{"formula": "Li₂MnP₂O₈", "sg": "C2/c", "xc": "PBE+U", "cell volume V [Å³]": 607.9, "number of atoms in the cell": 52}
{"formula": "Bi₃HfGeTa₁₁O₃₆", "sg": "P1", "xc": "r2SCANh", "cell volume V [Å³]": 643.8, "number of atoms in the cell": 52}
{"formula": "V₂MoGe₆", "sg": "C222", "xc": "HSE06 hybrid DFT", "cell volume V (Z = 2) [Å³]": 259.6}
{"formula": "V2O3F", "sg": "Amm2", "xc": "r2SCAN+U", "cell volume V (Z = 8) [Å³]": 506.4}